First-principles data

r2SCAN gives Sc8TlSe3S9 (Cm, #8) a unit-cell volume of 1003 Å³ and a number of atoms in the cell of 42. PET-OMat-S+D3(BJ) (machine-learned potential) gives PtSn2S4Se2 (Cm, #8) (remark: doubtful: it relaxed to a cell whose proportions differ from the given one's by over 8%) a cell volume (Z = 2) of 387.0 Å³ and a volume per atom of 21.50 Å³. r2SCAN gives Ga2Ti6O (Fm-3m, #225) a unit cell volume of 529.6 Å³ and a number of formula units Z of 4. r2SCAN predicts that Mg2CrTiN4 (P2/m) has a unit cell volume (Z = 1) of 75.76 Å³ and a volume per atom of 9.470 Å³. r2SCAN+rVV10 gives silver bismuth selenide (Pnma, #62) a unit cell volume of 421.1 Å³, a number of atoms in the cell of 16 and a volume per atom of 26.32 Å³. PBEsol predicts that trizinc diantimonide (C2/m, #12) has a unit cell volume (Z = 4) of 487.1 Å³. HSE06+D3(BJ) gives MoZrS4 (Cm, #8) a unit cell volume (Z = 2) of 221.2 Å³. r2SCAN0 predicts that orthorhombic BaCl2 (Pnma) has a volume of the conventional unit cell of 353.5 Å³ and a number of formula units Z of 4. MACE-MPA-0 (machine-learned potential) gives hexagonal ZrO (P-62m) a volume of the unit cell of 78.84 Å³ and a number of atoms in the cell of 6. HSE06 gives FeNi3 (Pmmm, #47) a cell volume V of 45.21 Å³, a number of formula units Z of 1 and a volume per atom of 11.30 Å³. MS-PBEl gives Sr2BaBPO3 (P63mc, #186) a unit-cell volume (16 atoms) of 330.3 Å³. PBEsol gives B-tantalum pentoxide (C2/c, #15) a conventional cell volume (Z = 4) of 335.0 Å³. SCAN+rVV10 predicts that K2CdGe (Cmcm) has a cell volume V (16 atoms) of 523.0 Å³. PBE+D3(BJ) predicts that AlB3N3Sb (Pmm2) has a unit cell volume of 144.5 Å³ and a number of atoms in the cell of 8. mBEEF predicts that stillwellite-type strontium borophosphate (P3221, #154) has a unit cell volume of 283.2 Å³ and a number of atoms in the cell of 24. PBEsol gives NiPdCo2 (Pmmm, #47) a cell volume V of 46.27 Å³, a number of atoms in the cell of 4 and a volume per atom of 11.57 Å³. r2SCAN gives Ga2Rh3Mg (P6/mmm, #191) a conventional cell volume of 98.82 Å³ and a number of atoms in the cell of 6. r2SCAN gives CrRhPtPd (P4mm) a conventional cell volume of 56.97 Å³, a number of atoms in the cell of 4 and a volume per atom of 14.24 Å³. rSCAN gives Ba2NCl (R-3m, #166) a cell volume (hexagonal axes) of 331.8 Å³ and a number of atoms in the cell of 12. PET-OMAD-S (machine-learned potential) gives Mg3SrS4 (P4/mmm, #123) a unit cell volume of 160.9 Å³, a number of formula units Z of 1 and a volume per atom of 20.11 Å³. r2SCAN+rVV10 gives FeAgCl6 (P-1, #2) a unit cell volume (16 atoms) of 377.8 Å³. PBE+D3(BJ) gives WSeTe (P63mc, #186) a cell volume V of 131.5 Å³ and a number of formula units Z of 2. PET-OMAD-S (machine-learned potential) predicts that InGe (I-4m2, #119) has a conventional cell volume of 88.22 Å³ and a number of atoms in the cell of 4. PBEsol gives InHf2N (R-3m, #166) a unit cell volume (hexagonal axes, 12 atoms) of 196.4 Å³. PET-OMAD-S (machine-learned potential) predicts that YGe2 (P6/mmm) has a unit cell volume (Z = 1) of 62.71 Å³ and a volume per atom of 20.90 Å³. PBEsol predicts that MgRb2Cl2Br2 (I4/mmm, #139) has a cell volume (Z = 2) of 420.1 Å³ and a volume per atom of 30.01 Å³. LDA gives As2PCl (P3m1) a volume of the unit cell of 235.5 Å³ and a number of atoms in the cell of 12. LDA predicts that WTiCAs (P63mc, #186) has a volume of the conventional unit cell of 101.8 Å³ and a number of atoms in the cell of 8. revPBE gives TaScC2 (R-3m, #166) a unit cell volume (hexagonal axes) of 142.7 Å³ and a number of atoms in the cell of 12. EAM (force field) gives Ta2Ag (I4/mcm) a unit-cell volume of 220.5 Å³, a number of atoms in the cell of 12 and a volume per atom of 18.37 Å³. r2SCAN predicts that Zr3Be2Si2Bi2 (P-3m1, #164) has a cell volume V (9 atoms) of 183.9 Å³. LAK predicts that Tl3VS4 (I-43m) has a volume of the conventional unit cell (16 atoms) of 473.0 Å³.